First-principles data

Cl6 Cs1 Re1 (R-3) was studied in PBEsol, where its lowest optical phonon frequency at Γ (imaginary shown as negative) equals 42.59 1/cm. Li2 Si1 Sr1 Te4 (I222) was studied in r2SCAN, where its lowest optical phonon frequency at Γ (imaginary shown as negative) equals 52.71 1/cm.